{"formula": "InMoO4", "sg": "Cmmm", "xc": "r2SCAN+U", "size of the Mo NMR quadrupolar coupling CQ [MHz]": 3.24, "highest zero-field quadrupole resonance frequency of the Mo nuclei [MHz]": 0.964}
{"formula": "Rb2AgHg2Cl8", "sg": "C2/m", "xc": "r2SCAN+rVV10", "density of states effective mass for electrons [m_0]": 9.8, "effective density of states in the conduction band at room temperature [cm⁻³]": 7.7e+20, "energy separation to the next conduction band of the same spin [eV]": 1.47, "hole mass [m_0]": 7.6, "hole DOS effective mass [m_0]": 11, "Nv at room temperature [cm⁻³]": 8.7e+20}
{"formula": "BaNiZn3", "sg": "Pm-3m", "xc": "r2SCAN meta-GGA", "number of electrons in occupied 5p states per Ba atom": 6.0, "EF-referenced center of mass of the occupied Ba 5p partial DOS [eV]": -14.05, "number of electrons in occupied 3d states per Ni atom": 9.1, "EF-referenced center of mass of the occupied Ni 3d partial DOS [eV]": -2.00, "number of electrons in occupied 3d states per Zn atom": 10, "EF-referenced center of mass of the occupied Zn 3d partial DOS [eV]": -7.26}
{"formula": "C12H12CdCl2N2O2", "sg": "P-1", "xc": "r2SCAN+rVV10", "elastic modulus c11 [GPa]": 34.6, "elastic modulus c12 [GPa]": 11.8, "elastic modulus c13 [GPa]": 20.1, "elastic modulus c22 [GPa]": 44.8, "elastic modulus c23 [GPa]": 19.8, "elastic modulus c33 [GPa]": 44.0}
{"formula": "Zn2FeCr3O8", "sg": "R-3m", "xc": "r2SCAN meta-GGA", "average on-site plus induced spin moment μs per Fe [μB]": 4.89, "average on-site plus induced spin moment μs per Cr [μB]": 2.92}
{"formula": "ordered CdSe0.25S0.75", "sg": "Pmn21", "case": "substitutional N on the S site (N_S), Wyckoff position 2a at (0, 0.83, 0.11), chemical potentials most favourable to the defect", "xc": "r2SCAN+rVV10 with HSE06 band edges", "charge-state +2 formation energy (EF at the VB maximum) [eV]": 3.06, "charge-state 0 formation energy (EF at the VB maximum) [eV]": 3.36, "charge-state -1 formation energy (EF at the VB maximum) [eV]": 3.98}
{"formula": "Na6AmO6", "sg": "R-3", "xc": "r2SCAN meta-GGA", "Am-site μ_spin magnitude (incl. SOC) [μB]": 3.02}
{"formula": "NbCrW4CN5", "sg": "Pm", "xc": "HSE06 hybrid DFT", "mean atomic volume [Å³ per atom]": 10.1}
{"formula": "amorphous N40Si36W24", "xc": "r2SCAN meta-GGA", "remark": "a learned potential made the glass; the alloy has partly unmixed; this method failed its lab check", "total thermal conductivity at 600 K [W/(m·K)]": 1.89}
{"formula": "SrLaAsTe", "sg": "R3m", "xc": "HSE06+SOC", "a-axis Seebeck coefficient αa (undoped, T = 600 K) [μV/K]": -231, "a-axis Seebeck coefficient αa (undoped, T = 900 K) [μV/K]": -213, "intrinsic Seebeck coefficient along the c axis at 600 K [μV/K]": -249, "intrinsic Seebeck coefficient along the c axis at 900 K [μV/K]": -204}
{"formula": "Ba4As", "sg": "Cm", "xc": "r2SCAN+rVV10", "electron population outside the atomic regions per formula unit": 0.12}
{"formula": "RbTl2TiI6", "sg": "P1", "xc": "r2SCAN+U+rVV10", "width of the fully spin-polarized energy window below the VBM [eV]": 0.29, "opposite-spin conduction band edge above the CBM [eV]": 0.70}
{"formula": "InSbS", "sg": "C2/m", "case": "T = 300 K", "xc": "r2SCAN+rVV10", "lattice thermal conductivity along the a axis [W/(m·K)]": 1.7, "phonon thermal conductivity along b [W/(m·K)]": 9.8, "lattice thermal conductivity along the c axis [W/(m·K)]": 2.8}
{"formula": "LaAu2ZnAl", "sg": "I-4m2", "xc": "MS-B86bl", "formation energy [eV per atom]": -0.73}
{"formula": "ZnMoTeO6", "sg": "P21212", "xc": "r2SCAN+rVV10 and r2SCAN", "largest longitudinal component of the piezoelectric stress tensor in any direction [C/m²]": 0.07, "max. longitudinal piezo coefficient d [pC/N]": 1.3, "maximum shear piezoelectric coefficient d [pC/N]": 5.6, "hydrostatic charge coefficient dh (absolute value) [pC/N]": 0.0, "largest longitudinal open-circuit electric field per unit uniaxial stress [mV m/N]": 9.5, "maximum k_t² [%]": 0.0}
{"formula": "Sc2InS", "sg": "P63/mmc", "xc": "r2SCAN+rVV10", "ωp,mid/ωp,max (principal values)": 1, "solar absorptivity of a planar surface [%]": 45, "daylight transmittance at a film thickness of 10 nm [%]": 27, "localized surface plasmon resonance quality factor −ε1/ε2 at 633 nm": 0.10, "reflectance R at λ = 633 nm [%]": 57, "reflectivity difference ΔR between polarisations at λ = 633 nm [points]": 2}
{"formula": "NbMo2Se2Te4", "sg": "P3m1", "xc": "BEEF-vdW", "mean atomic volume [Å³ per atom]": 26.4}
{"formula": "glaserite-type K3TmV2O8", "xc": "r2SCAN meta-GGA", "electron eff. mass (ab plane) [m_0]": 1.5, "effective electron mass in the c direction [m_0]": 3.6}
{"formula": "Sr2Pt4AgGa3", "sg": "P-4m2", "xc": "r2SCAN meta-GGA", "real part ε1 of the complex permittivity for 633 nm light": -6.4, "imaginary relative permittivity (2nk) at 633 nm": 13}
{"formula": "As4GeS8", "sg": "F-43m", "xc": "HSE06 hybrid DFT", "onset of the high-absorption region (α ≥ 10/μm) [eV]": 2.319, "reflectance R at λ = 589 nm [%]": 34.49, "refractive index at 589 nm": 3.843, "absorption index k at 589 nm": 0.099, "refractive index at 193 nm": 1.768, "absorption index k at 193 nm": 1.822}
{"formula": "Cs3RbNa4Se2Te2", "sg": "I4mm", "xc": "DFT (PBEsol)", "bulk modulus K [GPa]": 18}
{"formula": "zinc borate phosphate (Zn3(BO3)(PO4))", "sg": "Cm", "xc": "r2SCAN meta-GGA", "remark": "signs depend on the cell's orientation", "piezoelectric strain tensor component d31 [pC/N]": -5.6, "piezoelectric strain tensor component d32 [pC/N]": -1.2, "piezoelectric strain tensor component d33 [pC/N]": 4.9, "piezoelectric strain tensor component d35 [pC/N]": 7.5}
{"formula": "NbWS2Te2", "sg": "P3m1", "xc": "rVV10", "C33 [GPa]": 53.42, "C44 [GPa]": 3.71, "Poisson's ratio (Voigt–Reuss–Hill average)": 0.317}
{"formula": "Zr6PdIn", "sg": "Pm-3", "xc": "r2SCAN meta-GGA", "mean atomic volume [Å³ per atom]": 21.4}